DFT results

We ran r²SCAN on AcAlO6Ru in No. 163 and found that its conduction-band effective mass is 4.90 mₑ.
When half-Heusler FeSbTa is calculated with r²SCAN (remark: signs depend on the cell's orientation), the piezoelectric stress coefficient e14 is -1.58 C/m².
When Ca2La3 in R-3m is calculated with r²SCAN, the colour parameter L* is 85, the a* value is 1, the b* coordinate in CIELAB colour space is 1 and the chroma in the CIE L*a*b* colour space is 1.
We ran SCAN+rVV10 on Al3GaPSb3 in No. 38 and found that its enthalpy of formation is -0.21 eV per atom.
When a NiSc3Zn2(110) slab in No. 123 (6.8-Å-thick slab) is calculated with BEEF-vdW, the calculated band-gap energy is 0.00 eV.
We ran r²SCAN on Au6GaY2 in No. 164 and found that its 4d-projected local density of states at the Fermi level per eV per yttrium atom is 0.75, its 5d-projected local density of states at the Fermi level per eV per gold atom is 0.069, its 4s-projected local density of states at the Fermi level per eV per gallium atom is 0.078 and its 4p-projected local density of states at the Fermi level per eV per gallium atom is 0.39.
We ran r2SCAN with HSE06 band edges on a V_Sn center in AsP3Sn2Zn2 in No. 5 (under the most favorable growth conditions for the defect) (remark: further charges may be stable) and found that its charge-state +2 formation energy (EF at the VB maximum) is 1.65 eV, its charge-state +1 formation energy (EF at the VB maximum) is 1.82 eV, its charge-state 0 formation energy (EF at the VB maximum) is 1.85 eV, its charge-state -1 formation energy (EF at the VB maximum) is 3.65 eV, its charge-state -2 formation energy (EF at the VB maximum) is 4.97 eV and its charge-state -3 formation energy (EF at the VB maximum) is 6.42 eV.
We ran r²SCAN on Fe5Si3Zr in No. 123 and found that its Vzz(Zr) is 0.70 ×10²¹ V/m², its ηQ(Zr) is 0.00, its magnitude of e²qQ/h at the Zr site is 2.98 MHz and its highest Zr NQR frequency is 0.894 MHz.
We ran r²SCAN on Na3Mg2RuO6 in C2/m and found that its stiffness coefficient c11 is 247 GPa, its stiffness coefficient c12 is 65.4 GPa, its stiffness coefficient c13 is 45.6 GPa, its stiffness coefficient c22 is 251 GPa, its stiffness coefficient c23 is 46.2 GPa and its stiffness coefficient c33 is 202 GPa.
We ran r²SCAN on B2 AlNi and found that its r2SCAN electron-phonon resistivity at 300 K in the lowest-resistivity direction is 5.48 μΩ·cm, its maximum-to-minimum directional resistivity ratio from the r²SCAN functional is 1.00, its phonon contribution to the resistivity at 77 K (Ziman formula, r2SCAN meta-GGA) is 0.76 μΩ·cm, its r2SCAN phonon-limited TCR at 300 K is 0.373 % per K, its r2SCAN Drude scattering time τ at 300 K is 16.8 fs and its intraband plasma energy at the r2SCAN level is 7.30 eV.
We ran r2SCAN+rVV10 on BiRh2Te2 in No. 194 and found that its Vzz(Bi) is 38.2 ×10²¹ V/m², its ηQ(Bi) is 0.00, its magnitude of e²qQ/h at the Bi site is 390 MHz, its highest Bi NQR frequency is 65.0 MHz, its Vzz(Rh) is -1.56 ×10²¹ V/m² and its ηQ(Rh) is 0.00.
When GaVF6 in R-3 is calculated with r2SCAN+rVV10, Reuss's bound at 300 K, the Reuss bulk modulus at 300 K from dispersion-corrected r2SCAN is 32.9 GPa.
When Na3O8PdTl3 in No. 166 is calculated with r2SCAN shifted to the HSE06 gap, the static refractive index n(0) is 2.22, the clamped-ion dielectric permittivity ε(∞) is 4.95, the refractive index at 589 nm is 2.36, the zero-frequency electronic birefringence Δn(0) is 0.245, the birefringence (λ = 589 nm) is 0.294 and the E_onset (direct absorption, α = 1/μm) is 3.10 eV.
When a Br3CsIn(10-10) slab in No. 148 (9.4-Å-thick slab) is calculated with r²SCAN, the surface energy is 0.14 J m-2.
When CrSiZr in No. 62 is calculated with r²SCAN, the shear elastic modulus is 89.0 GPa, the tensile modulus is 216 GPa, the Poisson ratio (ν) is 0.21, the volumetric mass density is 5.77 g/cm^3, the incompressibility K is 124 GPa and the universal anisotropy factor AU is 0.73.
When a configurationally random alloy of LaV0.5Ti0.5O3 in No. 62 is calculated with r2SCAN+U, the enthalpy of formation is -3.44 eV per atom.
We ran r²SCAN on C2Hf3In2Ti in No. 156 and found that its interband ε2 averaged over 800–2500 nm is 22.
We ran GGA-PBEsol on Hf substituting for Zr in Zr2Ta2WC5 in C2/m (1 in 6) and found that its ΔE_sub is -0.09 eV.
When amorphous zirconium hafnium oxynitride (Hf/(Zr+Hf) = 0.23, N/(N+O) = 0.24) is calculated with r²SCAN (remark: a learned potential made the glass), the static relative permittivity εr is 27.134.
We ran r²SCAN on Pt2SrZr in No. 123 and found that its ρ0λ within the basal plane is 13.29 10⁻¹⁶ Ω m² and its ρ × λ parallel to the c axis is 18.20 10⁻¹⁶ Ω m².
When CaPb2TeO6 in P21/c is calculated with r²SCAN, the mh* (3° from c*) is 1.8 mₑ, the hole eff. mass (b direction) is 2.5 mₑ and the valence-band hole effective mass at an angle of 3° to a is 4.4 mₑ.
We ran r²SCAN on Mg6PdSn in No. 123 and found that its intensity reflection coefficient at 450 nm is 73 %, its intensity reflection coefficient at 550 nm is 70 %, its intensity reflection coefficient at 633 nm is 75 % and its intensity reflection coefficient at 650 nm is 75 %.
When As2O2S in No. 14 is calculated with HSE06, the calculated Eg (direct) is 3.73 eV.
We ran r²SCAN on X1-Nd2O5Si (T/K = 300) and found that its ω at 50% κph accumulation is 51 cm⁻¹ and its ω at 90% κph accumulation is 150 cm⁻¹.